{"formula": "Mg1 O3 Zn2", "sg": "Cm, monoclinic", "case": "50% unlike-species pairs, Cm ordering", "xc": "rigid-ion Morse (force field)", "ΔE relative to the Cm ordered structure (44% unlike pairs) [meV atom⁻¹]": -0.200}